Simulation summary

When BaFe2As2 (I4/mmm) is calculated with r2SCAN, the number of 4p electrons per arsenic atom in filled states is 4.4 and the occupied As 4p band center relative to the Fermi level is -3.26 eV.

When Ni3AlB (P63/mmc) is calculated with r2SCAN, the real part of the dielectric function at 633 nm is -2.6 and the dielectric loss factor ε″ at 633 nm wavelength is 8.4.

We ran r2SCAN+rVV10 on trititanic acid (Ti3O5(OH)2) (C2/m, no. 12) and found that its effective hole mass parallel to b is 9.9 mₑ, its hole eff. mass (4° from [10−1]) is 11 mₑ and its effective mass of holes at 25° to the ab-plane normal is 12 mₑ.

We ran r2SCAN on the 99Ru Mössbauer resonance in AlGaRu2Fe2Ti2 (P-4m2, no. 115) and found that its δ(Ru) relative to metallic Ru is -0.19 mm/s, its Ru quadrupole coupling constant is 0.06 mm/s, its Vzz(Ru) is 0.82 ×10²¹ V/m² and its asymmetry parameter of the electric field gradient at Ru is 0.15.

When Sr3Ge2N2 (P21/m, no. 11) is calculated with r2SCAN (remark: metallic, and in good metals electrons carry most of the heat), the K/G is 1.66, the P-wave velocity VP is 4.63 km/s, the shear-wave speed cs is 2.67 km/s, the average acoustic velocity is 2.97 km/s, the Debye temperature is 314 K and the minimum lattice thermal conductivity κ_min is 0.70 W/m-K.

When PtCa6Te2 (P-62m, no. 189) is calculated with r2SCAN+rVV10, the N(EF) including spin-orbit coupling is 0.41 per eV per atom.

We ran r2SCAN+SOC on Ir4CrV3 (Cmmm, no. 65) and found that its MAE per unit volume is 0.50 MJ/m³ and its E_MCA is 0.086 meV per magnetic atom.

When Co3ZnO7 (R-3, no. 148) is calculated with r2SCAN+U, the C11 is 323 GPa, the C12 is 98.3 GPa, the C13 is 63.1 GPa, the C33 is 122 GPa, the C44 is 14.5 GPa and the C14 is -1.7 GPa.

When Pb2(CO3)Br2 (P4/mbm) is calculated with r2SCAN, the splitting of the top two valence bands is 0.00 eV.

We ran r2SCAN+rVV10 on C24H20Cl2N4 (P-1, no. 2) and found that its electron effective mass m* is 2.40 mₑ.

We ran r2SCAN+U on WCaBO5 (C2/c, no. 15) and found that its AFM–PM transition temperature TN is 16 K, its magnetic transition temperature (MFA) is 50 K, its Curie-Weiss temperature θCW is 46 K, its magnon bandwidth W is 55 meV, its spin-wave velocity along the fastest direction is 2.5 km/s and its slowest magnon speed is 0.73 km/s.

When Y2Cu2Ga (Cmmm) is calculated with SevenNet-0 (machine-learned potential), the polycrystalline shear modulus in the Voigt-Reuss-Hill approximation is 17.60 GPa, the modulus of elasticity (Hill average) is 48.54 GPa, the νH is 0.379, the isotropic aggregate VP is 3.823 km/s, the polycrystalline transverse sound velocity is 1.688 km/s and the Debye temperature ΘD from the average sound velocity is 208.5 K.

When Rh3Er2Ge (R-3m, no. 166) is calculated with r2SCAN, the real part of the dielectric function at 633 nm is -1.5 and the dielectric loss factor ε″ at 633 nm wavelength is 24.

When layered perovskite Ca3Ti2O7 (100) deposited on t-ZrO2 (100) is calculated with r2SCAN+rVV10, the ideal work of separation is 1.34 J m⁻², the shortest interatomic distance across the interface is 2.08 Å and the dipole-induced potential shift at the interface is -2.07 eV.

When lutetium pyrogermanate (Lu2Ge2O7) (P41212, no. 92) is calculated with r2SCAN, the Vzz(Lu) is 15.3 ×10²¹ V/m², the asymmetry parameter of the electric field gradient at Lu is 0.82, the modulus of the lutetium nuclear quadrupole coupling e²Qq/h is 1289 MHz, the max. NQR freq. (Lu) is 257 MHz, the Vzz(Ge) is -8.23 ×10²¹ V/m² and the asymmetry parameter of the electric field gradient at Ge is 0.46.

We ran r2SCAN on Mo2WO8 (P-3m1, no. 164) and found that its formation enthalpy is -2.07 eV per atom.

We ran r2SCAN+rVV10 on PdAg3Cl7 (Cm, no. 8) and found that its splitting of the top two valence bands is 0.02 eV.

When Pd7Tb3P4 (C2/m, no. 12) is calculated with r2SCAN, the G-modulus is 56.3 GPa, the E is 149 GPa, the Poisson's ratio σ is 0.33, the D_calc is 9.58 g/cc, the incompressibility K is 144 GPa and the elastic anisotropy index Aᵁ is 0.17.

We ran r2SCAN on WPdBaO6 (P312, no. 149) and found that its max. phonon frequency is 771 cm-1, its centroid of the phonon DOS is 353 cm-1, its Debye temp. (from avg. phonon frequency) is 677 K, its widest phononic band gap is 141 cm-1, its energy of zero-point lattice vibrations is 65.7 meV atom⁻¹ and its cV(298 K) is 0.326 kJ/(kg K).

When ZnPt2Pd4 (C2/m, no. 12) is calculated with r2SCAN, the mean ε2 over 800–2500 nm (interband only, no Drude term) is 77.

We ran r2SCAN+rVV10 on glassy germanium-antimony-tellurium (17 at.% Ge, 39 at.% Sb and 44 at.% Te) (remark: a learned potential made the glass; this method failed its lab check; its conductivities tend to be low) and found that its AF thermal conductivity at 300 K is 0.154 W/m-K and its thermal diffusivity κ/(ρc) at 300 K is 0.126 mm²/s.

We ran r2SCAN on ZrTi2Co (Cmcm) and found that its modulus of the titanium nuclear quadrupole coupling e²Qq/h is 20.4 MHz, its max. NQR freq. (Ti) is 4.34 MHz, its Vzz(Co) is -1.90 ×10²¹ V/m², its asymmetry parameter of the electric field gradient at Co is 0.52, its modulus of the cobalt nuclear quadrupole coupling e²Qq/h is 19.2 MHz and its max. NQR freq. (Co) is 4.01 MHz.

When PtGe13Si17P (P1) is calculated with r2SCAN, the atomic volume is 21.0 Å3/atom.

When Tl2Al2O(PO4)2 (P-1) is calculated with r2SCAN shifted to the HSE06 gap, the direct optical absorption onset E_onset at 1 μm⁻¹ is 5.38 eV, the calculated onset–gap separation (E_onset − E_gap) is 0.32 eV, the direct optical absorption onset E_onset at 10 μm⁻¹ is 5.50 eV, the linear absorption coefficient (direct transitions, 589 nm) is 0.00 per μm and the photovoltaic efficiency limit of a 0.5 μm film from direct optical transitions is 0.0 %.